Calculated properties

TlSbF8 (Cmmm, No. 65)
functional: optB86b-vdW
cell volume (Z = 2): 296.0 Å³

MgO (magnesia) (Fm-3m, No. 225)
functional: PBE+D3(BJ)
cell volume: 74.29 Å³
number of formula units Z: 4
volume per atom: 9.287 Å³

SrGeO3 (Pm-3m)
functional: DFT (r2SCAN)
cell volume (5 atoms): 55.00 Å³

Na4AsF (R-3m, No. 166)
functional: DFT-PBE
cell volume (hexagonal axes): 380.5 Å³
number of atoms in the cell: 18

TaSbO5 (Pm, No. 6)
functional: SevenNet-l3i5 (machine-learned potential)
remark: doubtful
cell volume (Z = 1): 98.98 Å³

orthorhombic tridymite (silicon dioxide) (C222_1, No. 20)
functional: MACE-MPA-0+D3(BJ) (machine-learned potential)
cell volume: 354.5 Å³
number of formula units Z: 8

HfTe4 (P4/mcc, No. 124)
functional: BEEF-vdW
cell volume (10 atoms): 326.7 Å³

Ag2Zn2AlGaSe6 (P1)
functional: PET-OMAD-S (machine-learned potential)
cell volume: 283.4 Å³
number of formula units Z: 1
volume per atom: 23.62 Å³

Pb3Be3S2Se4 (Cm, No. 8)
functional: PET-OMAD-S (machine-learned potential)
cell volume (Z = 2): 581.4 Å³

MgPb2Sn2Se5 (R3m, No. 160)
functional: PET-OMAD-S (machine-learned potential)
cell volume (hexagonal axes, 30 atoms): 779.1 Å³

Ti3TaCo4Al4 (Pmm2, No. 25)
functional: EAM (force field)
remark: doubtful: it relaxed to a cell whose proportions differ from the given one's by over 8%
cell volume: 179.4 Å³
number of atoms in the cell: 12

RbBr (rubidium bromide) (P6_3/mmc, No. 194)
functional: DFT-PBEsol
cell volume: 199.3 Å³
number of formula units Z: 2